Calculations on Hg2S2Te3Zn3 [R3m, No. 160] with DFT (PBEsol) yield a conventional cell volume (hexagonal axes) of 802.5 Å³ and a number of formula units Z of 3. Calculations on C6NbTa4Ti [C2/m, No. 12] with HSE12 yield a conventional cell volume (24 atoms) of 259.6 Å³ and a volume per atom of 10.82 Å³. With r²SCAN+U, we obtain for Ba16Cu8O48SrTe7 [P4/mmm, No. 123] a conventional cell volume (80 atoms) of 1110 Å³. Calculations on C3O4Ti6 [C2/m, No. 12] with r²SCAN+rVV10 yield a conventional cell volume of 267.3 Å³ and a number of formula units Z of 2. Calculations on HfO2S2Zr [R3m, No. 160] with r²SCAN+rVV10 yield a conventional cell volume (hexagonal axes) of 598.3 Å³ and a number of formula units Z of 6. With r²SCAN+U, we obtain for GdNaNi12O32Zn6 [P1, No. 1] a conventional cell volume of 519.5 Å³ and a number of formula units Z of 1. With MS0, we obtain for Al2GaInN4 [I-4, No. 82] a conventional cell volume of 188.6 Å³ and a number of formula units Z of 2. Calculations on MgSiO3 [C2/m] with rigid-ion Morse (force field) yield a conventional cell volume (Z = 4) of 203.1 Å³. Calculations on Al2Si4Y3Zn2 [P63/mmc, No. 194] with r2SCAN meta-GGA yield a conventional cell volume of 432.7 Å³ and a number of atoms in the cell of 22. With r²SCAN+rVV10, we obtain for PbB2O3F2 [Pmn21] a conventional cell volume of 159.8 Å³ and a number of formula units Z of 2. Calculations on GaHg [Aem2, No. 39] with DFT (PBE) yield a conventional cell volume (16 atoms) of 392.3 Å³. With DFT (PBEsol), we obtain for CaGeIn4Se8 [R3m, No. 160] a conventional cell volume (hexagonal axes) of 1143 Å³, a number of atoms in the cell of 42 and a volume per atom of 27.22 Å³. With DFT (PBEsol), we obtain for In2Te3 [R-3c, No. 167] a conventional cell volume (hexagonal axes) of 959.1 Å³, a number of atoms in the cell of 30 and a volume per atom of 31.97 Å³. Calculations on Ag2LiPS4 [I222, No. 23] with r²SCAN+rVV10 yield a conventional cell volume (16 atoms) of 314.2 Å³ and a volume per atom of 19.64 Å³. With r²SCAN+D3(BJ), we obtain for NbTe2Ti2 [I4/mmm, No. 139] a conventional cell volume (Z = 2) of 216.7 Å³. With DFT (PBEsol), we obtain for CoOTe [P4/nmm, No. 129] (remark: doubtful: the run may have ended in a false, metastable or unconverged electronic or spin state) a conventional cell volume of 102.0 Å³ and a number of formula units Z of 2. With r²SCAN+D3(BJ), we obtain for ZrSc2Pt3Zn3 [Amm2] a conventional cell volume (18 atoms) of 305.6 Å³. With r2SCAN meta-GGA, we obtain for Al3Ru4W [P4/mmm, No. 123] a conventional cell volume of 109.3 Å³ and a number of formula units Z of 1. With GFN1-xTB (tight binding), we obtain for ordered Ge0.25Sn0.5Si0.25 [Cm, No. 8] a conventional cell volume of 463.7 Å³, a number of atoms in the cell of 16 and a volume per atom of 28.98 Å³. With DFT-LDA, we obtain for MgO2Zn [P4/mmm, No. 123] a conventional cell volume of 37.09 Å³, a number of formula units Z of 1 and a volume per atom of 9.273 Å³. Calculations on BrCl3MnTl2 [Immm, No. 71] with r²SCAN+U+rVV10 yield a conventional cell volume of 409.1 Å³ and a number of formula units Z of 2. Calculations on In3Rh4Ti [P4/mmm, No. 123] with r2SCAN meta-GGA yield a conventional cell volume (8 atoms) of 127.9 Å³. Calculations on CsNO2 [Cmcm] with r2SCAN meta-GGA yield a conventional cell volume (Z = 4) of 333.1 Å³ and a volume per atom of 20.82 Å³. With r2SCAN meta-GGA, we obtain for Ca2Li4N6Si2Sr [C2/m, No. 12] a conventional cell volume of 342.3 Å³ and a number of formula units Z of 2.